Within r2SCAN+rVV10, ZnTaWN3 in R3m is found to have a density of 12.39 g/cm³, a decomposition energy (negative if stable) of 29 meV/atom, a crystal binding energy relative to isolated atoms of 6.23 eV per atom and a DOS at E$_F$ of 0.03 per eV per atom.
Within r2SCAN meta-GGA, NbMnC2 in R-3m is found to have a density of 7.15 g/cm³, a decomposition energy (negative if stable) of 177 meV/atom, a crystal binding energy relative to isolated atoms of 6.39 eV per atom and a DOS at E$_F$ of 0.35 per eV per atom.
Y12MgCo6 in Im-3 was studied in r2SCAN meta-GGA, where its density equals 5.09 g/cm³.
non-crystalline Si$_{20.4}$Al$_{19.6}$O$_{39.6}$N$_{20.4}$ was studied in a learned potential, where its density equals 2.799 g/cm³, its atomic number density ρ$_0$ equals 83.412 atoms/nm³ and its average coordination number of the cations equals 4.144.